Crystal, Space group, Case, Method, Result
SnSi3O8, P-4, -, SevenNet-l3i5+D3(BJ) (machine-learned potential), lowest Γ-point phonon frequency excluding acoustic modes (imaginary reported as negative) 29.16 cm^-1
ordered PbSi0.5Ge1.5, Cm, 4 GPa, PET-OMat-S (machine-learned potential), V/N 26.8 Å³/atom